Computed values

compound & space group & system & method & result \\
\hline
InSe(0001) [P6$_3$/mmc]/triclinic In$_4$Sn$_3$O$_{12}$(001) interface & - & - & r²SCAN+rVV10 with HSE06 band edges & valence offset (film less substrate) 2.08 eV; conduction offset (film less substrate) 0.42 eV \\
O$_7$S$_3$Si$_2$Y$_4$ & I4$_1$/amd, No. 141 & CB electrons & DFT-HSE06 & highest power factor over relaxation time (300 K) 5.2 ×10¹⁰ W/(m K² s); highest power factor over relaxation time (600 K) 9.9 ×10¹⁰ W/(m K² s); highest power factor over relaxation time (900 K) 11 ×10¹⁰ W/(m K² s) \\
Ga2VO4 & Imma & - & DFT-HSE06 & calculated band gap 0.64 eV \\
Ba2AlO4 & I4/mmm & - & DFT-HSE06 & transverse speed of sound in a polycrystal 2.855 km/s; elastic Debye temperature 387.8 K \\